r2SCAN with HSE06 band edges predicts that substitutional Zr on the Lu site in LuTaO4 (space group I4_1/a, no. 88) has a transition level above valence band (+1/0) of 4.94 eV and a transition level below conduction band (+1/0) of 1.07 eV. DD-RSH-CAM gives a H interstitial in RhSbS3 (space group Pnma, no. 62) a transition level above valence band (+1/0) of 1.16 eV and a transition level below conduction band (+1/0) of 0.01 eV. HSE predicts that a S-on-Ga antisite in CaGa2S4 (space group Fddd, no. 70) (Wyckoff site 32h, x = 0.12, y = 0.26, z = 0.75) (remark: further charges may be stable) has a transition level above valence band (+2/+1) of 0.52 eV, a transition level below conduction band (+2/+1) of 3.43 eV, a transition level above valence band (+1/0) of 1.44 eV, a transition level below conduction band (+1/0) of 2.51 eV, a transition level above valence band (0/-1) of 1.78 eV and a transition level below conduction band (0/-1) of 2.17 eV. HSE gives interstitial H next to interstitial H in cubic Y2O3 (space group Ia-3) a transition level above valence band (+2/0) of 3.16 eV, a transition level below conduction band (+2/0) of 2.50 eV, a transition level above valence band (0/-2) of 3.85 eV and a transition level below conduction band (0/-2) of 1.80 eV. HSE predicts that Zr vacancy in ZrSnS3 (space group Pnma) has a transition level above valence band (-2/-4) of 1.06 eV and a transition level below conduction band (-2/-4) of 0.47 eV. r2SCAN with HSE06 band edges gives substitutional Pb on the Bi site in mullite-type Bi2Al4O9 a transition level above valence band (0/-1) of 1.27 eV and a transition level below conduction band (0/-1) of 2.83 eV. HSE predicts that a Ti interstitial in Ti3Sn7O20 (space group Cmmm, no. 65) has a transition level above valence band (+4/+3) of 2.27 eV, a transition level below conduction band (+4/+3) of 1.43 eV, a transition level above valence band (+3/+2) of 2.84 eV and a transition level below conduction band (+3/+2) of 0.86 eV. DD-RSH-CAM predicts that Fe on Ta's site in Ag7TaS6 (space group Pc) has a transition level above valence band (0/-1) of 0.23 eV, a transition level below conduction band (0/-1) of 1.73 eV, a transition level above valence band (-1/-2) of 0.72 eV and a transition level below conduction band (-1/-2) of 1.25 eV.